DFT results

With r2SCAN+U, we obtain for rhombohedral AuNiO2 (R-3m) a unscreened plasma energy of free electrons of 4.40 eV, a least unscreened plasma energy over polarisations of 3.37 eV, a lowest plasmon of 1.82 eV, a width of clear window above plasmon of 0.00 eV, a sunlight absorbed by an opaque piece of 54 % and a daylight through a 10 nm film of 75 %.

With r2SCAN+rVV10, we obtain for trigonal KLi2P2Y (P-3m1) a magnetic moment of 0.00 μB/atom.

Calculations on monoclinic GePtSr2(103) surface (P21/m) (Sr0.5Pt0.5Ge0.5 (out of GePtSr2) termination above Sr1.5Pt0.5Ge0.5 (out of GePtSr2) and GePtSr2) with DFT (r2SCAN) yield a surface energy of 0.89 J/m2.

With hybrid DFT (HSE06), we obtain for C on Al's site next to a vacancy of Al in alpha-Al2O3 (R-3c) (remark: the host may rearrange around v_Al(+1); v_Al can rearrange into a lower defect) a binding energy (positive if they attract) (C_Al(+1) + v_Al(+1) → C_Al–v_Al(+2)) of 1.24 eV.

Calculations on orthorhombic BaNi2O15Sc8 (Cmc21) with r2SCAN+U yield an electron effective mass of 28.00 m_e.

Calculations on BiAuSeS (R3m) with HSE06 + spin-orbit coupling yield a undoped Seebeck coefficient (600 K) of -208 μV/K and a undoped Seebeck coefficient (900 K) of -114 μV/K.

Calculations on a N monovacancy in hexagonal Ca6GaN5 (P63/mcm) (site 4d at 1/3 2/3 0) with DD-RSH-CAM (remark: further charges may be stable) yield a transition level above valence band (+3/+2) of 0.42 eV, a transition level below conduction band (+3/+2) of 1.68 eV, a transition level above valence band (+2/+1) of 1.47 eV, a transition level below conduction band (+2/+1) of 0.63 eV, a transition level above valence band (+1/0) of 2.07 eV and a transition level below conduction band (+1/0) of 0.03 eV.

With hybrid DFT (HSE06), we obtain for an interstitial H atom in amorphous SiNO (atomic ratio Si:N:O = 40:40:20) (remark: this method missed its lab check in oxides; a learned potential made the glass; only 5 of 12 sites gave a value) a standard deviation over sites of the vertical level above valence band (charge 0 to +1) of 0.52 eV and a standard deviation over sites of the vertical level above valence band (charge 0 to -1) of 0.47 eV.

With r2SCAN+rVV10, we obtain for rhombohedral Br6Cu2RbSb (R-3) a mean Bader basin volume (Rb) of 29.1 Å³, a mean Bader basin volume (Cu) of 18.2 Å³, a mean Bader basin volume (Sb) of 20.9 Å³ and a mean Bader basin volume (Br) of 38.2 Å³.

Calculations on a neutral interstitial H atom in monoclinic Ge2O8TiZr (Cm) (36-atom cell, from the pure elements) with DFT (PBEsol) yield a formation energy of 0.51 eV.

Calculations on monoclinic Br2ISi (C2/m) with r2SCAN+D3(BJ) yield an electron effective mass of 1.09 m_e.

With r2SCAN+rVV10 shifted to the HSE06 gap, we obtain for trigonal AgCeCl6Cs (P-31c) a theoretical onset above band gap of 0.12 eV, an onset of direct absorption at 10 per μm of 2.26 eV, a direct absorption at 589 nm of 0.25 per μm and an efficiency of an ideal solar cell 0.5 μm thick by direct absorption of 12.1 %.

Calculations on hexagonal InNi3 (P63/mmc) with DFT (LDA) yield a density of states within about 0.4 eV of the Fermi level of 1.222 states/eV per atom, a spin polarisation near the Fermi level of -18.17 % and a largest spin moment on one atom of 0.145 μB.

With hybrid DFT (HSE06), we obtain for RaLa2F8 (C2/m) a theoretical least direct gap of 9.03 eV, a theoretical band gap with spin-orbit coupling of 8.99 eV and a theoretical least direct gap with spin-orbit coupling of 8.99 eV.

With r2SCAN+rVV10, we obtain for the orthorhombic InSbS3(001)/cubic TbNiSb(110) interface a work of separation of 1.21 J/m², a shortest distance across of 2.26 Å and an interface dipole of 0.88 eV.

With DFT (r2SCAN), we obtain for orthorhombic BCaO4Sc (Pnma) a percent change of axes for 1 percent of volume (a) of 0.20, a percent change of axes for 1 percent of volume (b) of 0.39 and a percent change of axes for 1 percent of volume (c) of 0.41.

With DFT (PBEsol), we obtain for trigonal Al2GaPSb2 (P3m1) a lowest optical phonon at the zone centre (negative if imaginary) of 44.25 cm⁻¹.

With r2SCAN+rVV10, we obtain for the cubic HfRu(111)/hexagonal Al5C3N(0001) interface a shortest distance across of 2.14 Å and an interface dipole of 1.14 eV.

Calculations on monoclinic As2I2SeTe (Pm) with r2SCAN+rVV10 yield an energy above hull of 10 meV/atom, a cohesive energy of 2.52 eV/atom, a density of 5.35 g/cm³ and a formation energy with spin-orbit coupling of -0.139 eV/atom.

Calculations on antisite Zr on the Sn sublattice in orthorhombic S3SnZr (Pnma) with DD-RSH-CAM (remark: further charges may be stable) yield a transition level above valence band (+2/+1) of 1.11 eV and a transition level below conduction band (+2/+1) of 0.53 eV.

With r2SCAN+rVV10, we obtain for rhombohedral MgTe (R-3m) a mean on site force constant (Mg) of 79 N/m and a mean on site force constant (Te) of 88 N/m.

With r2SCAN+rVV10, we obtain for triclinic C12H8F12I2N2 (P-1) a gap slope with pressure of 15.1 meV/GPa, a theoretical gap slope with log volume of -0.16 eV, a theoretical least direct gap slope with log volume of -0.38 eV and a hydrostatic bulk modulus of 10.8 GPa.

Calculations on tetragonal Ni3Pt (I4/mmm) with DFT (PBEsol) yield a plasma energy (carriers by spin, majority) of 4.4 eV, a states at Fermi level (carriers by spin, majority) of 0.22 per eV per atom, an electron phonon coupling lambda (carriers by spin, majority) of 0.083, a transport electron phonon coupling (carriers by spin, majority) of 0.083, a plasma energy (carriers by spin, minority) of 3.9 eV and a states at Fermi level (carriers by spin, minority) of 1.18 per eV per atom.

Calculations on orthorhombic MnO5V2 (Cmcm) with r2SCAN+U yield an elastic constant (C44) of 71.4 GPa, an elastic constant (C55) of 71.6 GPa and an elastic constant (C66) of 40.7 GPa.

With DFT (r2SCAN), we obtain for rhombohedral CuGePSe (R3m) a reflectance (450 nm) of 36 %, a reflectance (550 nm) of 34 %, a reflectance (633 nm) of 30 % and a reflectance (650 nm) of 29 %.

Calculations on Cs3Ca2CdF9 (P-3m1) with DFT (r2SCAN) yield an electron effective mass of 0.68 m_e.

Calculations on orthorhombic ClCs2I3Sr (Immm) with DFT (r2SCAN) yield a theoretical smallest direct gap of 4.576 eV.

With r2SCAN+rVV10, we obtain for Cs2SrPa2S7 (I4/mmm) an energy above hull of 84 meV/atom, a cohesive energy of 5.10 eV/atom, a density of 4.59 g/cm³ and a formation energy with spin-orbit coupling of -1.880 eV/atom.

With r2SCAN + spin-orbit coupling, we obtain for TlCr2Se4 (P2/m) a spin magnetisation of 0.35 T.

With DFT (r2SCAN), we obtain for orthorhombic ClF2Y (Cmcm) an electron mass (along a) of 0.71 m_e, an electron mass (along b) of 0.97 m_e and an electron mass (along c) of 1.9 m_e.

Calculations on electron carriers in tetragonal Ag2CdO4 (I41/a) with HSE06 + spin-orbit coupling yield a highest power factor over relaxation time (300 K) of 6.1 ×10¹⁰ W/(m K² s), a highest power factor over relaxation time (600 K) of 16 ×10¹⁰ W/(m K² s) and a highest power factor over relaxation time (900 K) of 26 ×10¹⁰ W/(m K² s).

Calculations on tetragonal Hf2MgTi (P4/mmm) with DFT (r2SCAN) yield a resistivity times mean free path along worst axis of 22.1 ×10⁻¹⁶ Ω m².